Crystal	Symmetry	Functional	Result
Fe14RuIr	Cmmm	DFT (r2SCAN)	unit cell volume 389.4 Å³; number of atoms in the cell 32
orthorhombic Sr3AsP	Pmmn	DFT (r2SCAN)	cell volume V (Z = 2) 323.3 Å³
Bi2InSbTe6	R3m	PBE+D3(BJ)	volume of the unit cell (hexagonal axes) 960.2 Å³; number of formula units Z 3
trigonal Sr2HfSnS6	P-3m1	MACE-MPA-0 (machine-learned potential)	unit cell volume 256.2 Å³; number of formula units Z 1
Mn6NiGe4	R-3m	DFT (PBE)	unit cell volume (hexagonal axes) 444.2 Å³; number of atoms in the cell 33
orthorhombic Ti4AgAl3	Pmmm	PET-OMAD-S (machine-learned potential)	unit cell volume 127.2 Å³; number of formula units Z 1
hexagonal CaPd2Zn3	P6/mmm	DFT (r2SCAN)	volume of the unit cell (Z = 1) 103.6 Å³
cubic Fe	Fm-3m	PET-OMAD-S (machine-learned potential)	unit cell volume (4 atoms) 39.43 Å³
triclinic C12H16Cl4N2O6Pd	P-1	r²SCAN+rVV10	conventional cell volume 439.9 Å³; number of formula units Z 1
orthorhombic Zn3Ag	Cmmm	DFT (PBEsol)	conventional cell volume (8 atoms) 116.9 Å³
GeSn5N8	F-43m	DFT (PBEsol)	cell volume V 708.9 Å³; number of formula units Z 4
orthorhombic Ta2HfC3	Immm	MACE-MPA-0 (machine-learned potential)	unit cell volume 138.4 Å³; number of atoms in the cell 12